DFT results

Q: What does PBEsol give for tetragonal LiYTe$_{2}$ (P4/mmm, #123)?
A: The lowest zone-center optical phonon frequency (negative if imaginary) is 29.54 cm^-1.